Calculated properties

1. (Li2O)0.2(GeO2)0.8 glass: r2SCAN+rVV10 (remark: a learned potential made the glass) harmonic specific heat at 100 K 0.238 J g⁻¹ K⁻¹, harmonic specific heat at 150 K 0.360 J g⁻¹ K⁻¹, harmonic specific heat at 200 K 0.457 J g⁻¹ K⁻¹, harmonic specific heat at 250 K 0.533 J g⁻¹ K⁻¹, harmonic specific heat at 300 K 0.592 J g⁻¹ K⁻¹, harmonic specific heat at 400 K 0.672 J g⁻¹ K⁻¹
2. In0.57Zn0.29Al0.14O1.355 glass: r2SCAN+rVV10 (remark: a learned potential made the glass) harmonic specific heat at 100 K 0.186 J g⁻¹ K⁻¹, harmonic specific heat at 150 K 0.270 J g⁻¹ K⁻¹, harmonic specific heat at 200 K 0.335 J g⁻¹ K⁻¹, harmonic specific heat at 250 K 0.383 J g⁻¹ K⁻¹, harmonic specific heat at 300 K 0.417 J g⁻¹ K⁻¹, harmonic specific heat at 400 K 0.460 J g⁻¹ K⁻¹
3. As20Ge23In6S51 glass: r2SCAN+rVV10 (remark: a learned potential made the glass) harmonic specific heat at 500 K 0.438 J g⁻¹ K⁻¹, harmonic specific heat at 600 K 0.443 J g⁻¹ K⁻¹
4. amorphous Si66B34 oxynitride with 13% N: r2SCAN+rVV10 (remark: a learned potential made the glass; the cells have voids) harmonic specific heat at 500 K 1.03 J g⁻¹ K⁻¹, harmonic specific heat at 600 K 1.11 J g⁻¹ K⁻¹
5. As21In17S6Se56 glass: r2SCAN+rVV10 (remark: a learned potential made the glass) harmonic specific heat at 500 K 0.301 J g⁻¹ K⁻¹, harmonic specific heat at 600 K 0.303 J g⁻¹ K⁻¹
6. SiLaOxNy glass (Si:La = 83:17, O:N = 53:47): r2SCAN+rVV10 (remark: a learned potential made the glass) harmonic specific heat at 500 K 0.722 J g⁻¹ K⁻¹, harmonic specific heat at 600 K 0.768 J g⁻¹ K⁻¹
7. amorphous Mo77Cu23: r²SCAN (remark: a learned potential made the glass; some cells are partly ordered) harmonic specific heat at 100 K 0.177 J g⁻¹ K⁻¹, harmonic specific heat at 150 K 0.225 J g⁻¹ K⁻¹, harmonic specific heat at 200 K 0.247 J g⁻¹ K⁻¹, harmonic specific heat at 250 K 0.259 J g⁻¹ K⁻¹, harmonic specific heat at 300 K 0.265 J g⁻¹ K⁻¹, harmonic specific heat at 400 K 0.272 J g⁻¹ K⁻¹
8. amorphous Sb45Ge18S31Se6: r2SCAN+rVV10 (remark: a learned potential made the glass) harmonic specific heat at 500 K 0.295 J g⁻¹ K⁻¹, harmonic specific heat at 600 K 0.297 J g⁻¹ K⁻¹
9. glassy B22Co45Fe18Sc15: r²SCAN (remark: a learned potential made the glass) harmonic specific heat at 100 K 0.242 J g⁻¹ K⁻¹, harmonic specific heat at 150 K 0.343 J g⁻¹ K⁻¹, harmonic specific heat at 200 K 0.404 J g⁻¹ K⁻¹, harmonic specific heat at 250 K 0.442 J g⁻¹ K⁻¹, harmonic specific heat at 300 K 0.468 J g⁻¹ K⁻¹, harmonic specific heat at 400 K 0.498 J g⁻¹ K⁻¹
10. As19Ge6Se75 glass: r2SCAN+rVV10 (remark: a learned potential made the glass) harmonic specific heat at 100 K 0.225 J g⁻¹ K⁻¹, harmonic specific heat at 150 K 0.267 J g⁻¹ K⁻¹, harmonic specific heat at 200 K 0.287 J g⁻¹ K⁻¹, harmonic specific heat at 250 K 0.298 J g⁻¹ K⁻¹, harmonic specific heat at 300 K 0.304 J g⁻¹ K⁻¹, harmonic specific heat at 400 K 0.311 J g⁻¹ K⁻¹
11. Al0.54Y0.24Si0.17B0.05O1.585 glass: r2SCAN+rVV10 (remark: a learned potential made the glass) harmonic specific heat at 500 K 0.809 J g⁻¹ K⁻¹, harmonic specific heat at 600 K 0.850 J g⁻¹ K⁻¹
12. Ti0.9Bi0.1O1.95 glass: r2SCAN+rVV10 (remark: a learned potential made the glass) harmonic specific heat at 500 K 0.686 J g⁻¹ K⁻¹, harmonic specific heat at 600 K 0.711 J g⁻¹ K⁻¹
13. B0.58Si0.42 glass (mass density 2.279 g cm⁻³): r2SCAN+rVV10 (remark: a learned potential made the glass) harmonic specific heat at 500 K 1.15 J g⁻¹ K⁻¹, harmonic specific heat at 600 K 1.21 J g⁻¹ K⁻¹
14. Ge47In13Te40 glass: r2SCAN+rVV10 (remark: a learned potential made the glass) harmonic specific heat at 500 K 0.246 J g⁻¹ K⁻¹, harmonic specific heat at 600 K 0.247 J g⁻¹ K⁻¹
15. Hf0.63Ta0.19Y0.12Si0.06O2.035 glass: r2SCAN+rVV10 (remark: a learned potential made the glass) harmonic specific heat at 500 K 0.350 J g⁻¹ K⁻¹, harmonic specific heat at 600 K 0.362 J g⁻¹ K⁻¹
16. Al0.64Y0.36O1.5 glass: r2SCAN+rVV10 (remark: a learned potential made the glass) harmonic specific heat at 500 K 0.734 J g⁻¹ K⁻¹, harmonic specific heat at 600 K 0.766 J g⁻¹ K⁻¹
17. Hf0.58Sr0.31Ta0.11O1.745 glass: r2SCAN+rVV10 (remark: a learned potential made the glass) harmonic specific heat at 100 K 0.138 J g⁻¹ K⁻¹, harmonic specific heat at 150 K 0.197 J g⁻¹ K⁻¹, harmonic specific heat at 200 K 0.242 J g⁻¹ K⁻¹, harmonic specific heat at 250 K 0.275 J g⁻¹ K⁻¹, harmonic specific heat at 300 K 0.299 J g⁻¹ K⁻¹, harmonic specific heat at 400 K 0.329 J g⁻¹ K⁻¹
18. Sn0.4Zn0.29Al0.18Ga0.13O1.555 glass: r2SCAN+rVV10 (remark: a learned potential made the glass) harmonic specific heat at 100 K 0.185 J g⁻¹ K⁻¹, harmonic specific heat at 150 K 0.278 J g⁻¹ K⁻¹, harmonic specific heat at 200 K 0.352 J g⁻¹ K⁻¹, harmonic specific heat at 250 K 0.409 J g⁻¹ K⁻¹, harmonic specific heat at 300 K 0.451 J g⁻¹ K⁻¹, harmonic specific heat at 400 K 0.505 J g⁻¹ K⁻¹
19. Si0.56Al0.32Zr0.12O1.84 glass: r2SCAN+rVV10 (remark: a learned potential made the glass) harmonic specific heat at 500 K 0.885 J g⁻¹ K⁻¹, harmonic specific heat at 600 K 0.938 J g⁻¹ K⁻¹
20. glassy Co74Fe12Zr14: r²SCAN (remark: a learned potential made the glass; some cells are partly ordered) harmonic specific heat at 100 K 0.228 J g⁻¹ K⁻¹, harmonic specific heat at 150 K 0.301 J g⁻¹ K⁻¹, harmonic specific heat at 200 K 0.337 J g⁻¹ K⁻¹, harmonic specific heat at 250 K 0.356 J g⁻¹ K⁻¹, harmonic specific heat at 300 K 0.367 J g⁻¹ K⁻¹, harmonic specific heat at 400 K 0.379 J g⁻¹ K⁻¹
21. Si47Te53 glass: r2SCAN+rVV10 (remark: a learned potential made the glass) harmonic specific heat at 100 K 0.181 J g⁻¹ K⁻¹, harmonic specific heat at 150 K 0.223 J g⁻¹ K⁻¹, harmonic specific heat at 200 K 0.250 J g⁻¹ K⁻¹, harmonic specific heat at 250 K 0.267 J g⁻¹ K⁻¹, harmonic specific heat at 300 K 0.278 J g⁻¹ K⁻¹, harmonic specific heat at 400 K 0.290 J g⁻¹ K⁻¹
22. SiAlOxNy glass (Si:Al = 70:30, O:N = 68:32): r2SCAN+rVV10 (remark: a learned potential made the glass) harmonic specific heat at 100 K 0.217 J g⁻¹ K⁻¹, harmonic specific heat at 150 K 0.376 J g⁻¹ K⁻¹, harmonic specific heat at 200 K 0.515 J g⁻¹ K⁻¹, harmonic specific heat at 250 K 0.634 J g⁻¹ K⁻¹, harmonic specific heat at 300 K 0.733 J g⁻¹ K⁻¹, harmonic specific heat at 400 K 0.880 J g⁻¹ K⁻¹
23. O0.6Sc0.4 glass: r2SCAN+rVV10 (remark: a learned potential made the glass) harmonic specific heat at 500 K 0.811 J g⁻¹ K⁻¹, harmonic specific heat at 600 K 0.837 J g⁻¹ K⁻¹
24. amorphous Co70P18B12: r²SCAN (remark: a learned potential made the glass) harmonic specific heat at 500 K 0.490 J g⁻¹ K⁻¹, harmonic specific heat at 600 K 0.498 J g⁻¹ K⁻¹